Calculated properties

DFT-HSE06 predicts that the SrVF₆ (11̄0) surface (P1̄, triclinic) (outermost layer F, subsurface F and F, from the bulk band edges) has an E_vac − E_CBM of 5.62 eV. DFT-r2SCAN gives the MgB₂C₂ (112) surface (Cmce, orthorhombic) (outermost layer half a plane of B₄C₂, subsurface C, from the bulk band edges) an E_vac − E_CBM of 3.02 eV. DFT-r2SCAN predicts that the scheelite-type LuVO₄ (101) surface (I4₁/a, tetragonal) (outermost layer Lu, subsurface O, from the bulk band edges) has an E_vac − E_CBM of 3.38 eV. DFT-HSE06 predicts that the delafossite CuAlO₂ (112̄0) surface (R3̄m, rhombohedral) (5.7 Å slab) has an E_vac − E_CBM of 2.43 eV. mBEEF gives the (110) surface of TiTe4 (P4/mcc) (9.1 Å film) an E_vac − E_CBM of 4.81 eV. DFT-r2SCAN gives the SrAl₂O₄ (001) surface (C2, monoclinic) (outermost layer O, subsurface Sr, from the bulk band edges) an E_vac − E_CBM of 1.14 eV. DFT-HSE06 gives the TlSn₂Br₅ (001) surface (I4/mcm, tetragonal) (outermost layer half a plane of Sn₂Br, subsurface 2 Br, from the bulk band edges) an E_vac − E_CBM of 3.14 eV. r²SCAN+D3(BJ) predicts that the GeSiO₄ (001) surface (P4̄2₁m, tetragonal) (5.6 Å slab) has an E_vac − E_CBM of 4.70 eV. r²SCAN+rVV10 gives the Na₃Sr₃GaP₄ (101̄0) surface (P6₃mc, hexagonal) (outermost layer Sr, subsurface 2 Na, from the bulk band edges) an E_vac − E_CBM of 1.40 eV. DFT-HSE06 predicts that the CaP₂O₆ (011) surface (P2₁/c, monoclinic) (outermost layer O, subsurface O (out of CaO), Ca, Ca (out of CaO), PO₃, 2 O, P and 3 O, from the bulk band edges) has an E_vac − E_CBM of 1.25 eV. DFT-HSE06 predicts that the Ga₇BN₈ (010) surface (Cm, monoclinic) (outermost layer N, subsurface Ga₄N₂, from the bulk band edges) has an E_vac − E_CBM of 2.70 eV. r²SCAN+SOC predicts that the Si₃CSn₂ (010) surface (Cm, monoclinic) (3.8 Å slab) has an E_vac − E_CBM of 4.12 eV. DFT-HSE06 predicts that the (11-20) surface of Sr2ScBiO6 (R-3) (5.8 Å film) has an E_vac − E_CBM of 3.32 eV. AM05 predicts that the (100) surface of Na2HgSnSe4 (I-4) (16.8 Å film) has an E_vac − E_CBM of 4.10 eV. DFT-HSE06 predicts that the trirutile-type Bi₂MgO₆ (201) surface (outermost layer O, subsurface Bi, O, O and Mg, from the bulk band edges) has an E_vac − E_CBM of 6.37 eV. DFT-PBEsol gives a (100) slab of BaCuSF (slab thickness of about 8 Å) an E_vac − E_CBM of 1.86 eV.